## Al1 As2 Li1 Zn1 (space group P-4m2, no. 115), (112) facet
r2SCAN results
surface ionization potential: 4.7 eV

## F3 O5 V3 (space group Cc, no. 9), (010) facet, F termination above F and 2 O, from the bulk band edges
HSE06 results
surface ionization potential: 8.4 eV

## Hg2 S4 Se1 Zn3 (space group Cm, no. 8), (010) facet, 5.9 Å thick film
r2SCAN results
surface ionization potential: 6.0 eV

## FeB2 (space group Pnma), (110) surface, ending in B over FeB, from the bulk band edges
r2SCAN results
surface ionization potential: 4.6 eV

## potassium nitrite (space group P2₁/c, no. 14), (001) facet, 10.1 Å thick film
PBEsol results
surface ionization potential: 5.1 eV

## Ge1 N4 Sn1 Zn2 (space group Pmn2₁, no. 31), (010) facet, Zn₂N₂ termination above SnGeN, from the bulk band edges
HSE06 results
surface ionization potential: 6.1 eV

## Al1 Ga1 O4 Zn1 (space group Imma, no. 74), (110) facet, a half layer of Zn termination above 2 O, from the bulk band edges
HSE06 results
surface ionization potential: 7.6 eV

## Ag1 Cu2 Se4 Ta1 (space group P-42m, no. 111), (100) facet, a half layer of Cu termination above 2 Se, from the bulk band edges
r2SCAN+rVV10 results
surface ionization potential: 4.7 eV